CNb₃ (space group Immm, orthorhombic)
functional: SevenNet-0 (machine-learned potential)
average volume per atom: 15.7 Å^3/atom

Zr2Se (space group P-3m1)
functional: HSE06
lowest zone-center optical phonon frequency (negative if imaginary): 136.7 cm^-1